## InSbS3 [C2/m], +1% biaxial strain in the (100) plane
r2SCAN+D3(BJ) results
average volume per atom: 24.6 Å^3/atom

## RhV6As [Pm-3]
r2SCAN meta-GGA results
interband contribution to ε2 at 0.5 eV: 79
interband contribution to ε2 at 0.75 eV: 55
interband contribution to ε2 at 1 eV: 57
interband contribution to ε2 at 1.25 eV: 59
interband contribution to ε2 at 1.5 eV: 62
interband contribution to ε2 at 2 eV: 34

## Ta5VPt2 [P-4m2]
r2SCAN meta-GGA results
average volume per atom: 16.7 Å^3/atom

## In3Ni3Y2La [Amm2]
r2SCAN meta-GGA results
unscreened plasma frequency: 3.22 eV
rms Fermi velocity ⟨v_F²⟩^(1/2): 3.39 ×10⁵ m/s
ρ0 × λ: 18.6 ×10⁻¹⁶ Ω m²
smallest principal plasma frequency: 2.47 eV
maximum plasma frequency: 4.06 eV
resistivity–mean free path product along the best axis: 12.1 ×10⁻¹⁶ Ω m²

## Bi3Ba4NaO12 [Im-3m], electron transport
r2SCAN with spin–orbit coupling results
maximum PF/τ at room temperature: 2.3 ×10¹⁰ W/(m K² s)
maximum PF/τ at 600 K: 6.3 ×10¹⁰ W/(m K² s)
maximum PF/τ at 900 K: 11 ×10¹⁰ W/(m K² s)

## Y2Ni3PdAs4 [P-4m2]
r2SCAN meta-GGA results
average volume per atom: 16.6 Å^3/atom

## KNa2O2H [I4mm], H_i
r2SCAN with HSE06 band edges results
remark: further charges may be stable
trap level Et − Ev (-/+): 3.14 eV
trap depth Ec − Et (-/+): 0.70 eV

## Sn2Na3ClF6 [R-3c], Sb_Sn
HSE06 hybrid DFT results
trap level Et − Ev (0/+): 3.11 eV
trap depth Ec − Et (0/+): 1.12 eV
trap level Et − Ev (-/0): 3.32 eV
trap depth Ec − Et (-/0): 0.91 eV

## Sn2Ni4La [I4/mcm]
r2SCAN meta-GGA results
unscreened plasma frequency: 3.07 eV
rms Fermi velocity ⟨v_F²⟩^(1/2): 3.32 ×10⁵ m/s
ρ0 × λ: 18.3 ×10⁻¹⁶ Ω m²
smallest principal plasma frequency: 2.79 eV
maximum plasma frequency: 3.56 eV
resistivity–mean free path product along the best axis: 14.1 ×10⁻¹⁶ Ω m²

## Zn5ZrMg4 [P4/mmm]
r2SCAN meta-GGA results
electron occupation of the 4d subshell per zirconium atom: 3.7
normalized first moment of the occupied Zr 4d projected density of states about EF: -1.70 eV
electron occupation of the 3d subshell per zinc atom: 10
normalized first moment of the occupied Zn 3d projected density of states about EF: -7.64 eV

## Pt2BaSb2 [C2/m]
vdW-DF2 results
remark: doubtful: it includes the strain energy of another functional's geometry
formation energy from the elements: -0.66 eV atom⁻¹

## NdB6 [Pm-3m]
rVV10 results
bulk modulus B: 175 GPa
measured: bulk modulus = 205 GPa (single crystal, 200 K, ultrasonic)